Sr2CdAs2 [Cmc21] | HSE06+D3 | cell volume (Z = 4): 544.0 Å³
SrZn2P2 [P-3m1] | GGA-PBEsol | cell volume: 99.75 Å³ | number of formula units Z: 1
BaNiZn11 [C2/m] | r²SCAN | cell volume (Z = 2): 419.9 Å³
MgCo6AsP3 [P-6m2] | r²SCAN | cell volume (Z = 1): 127.7 Å³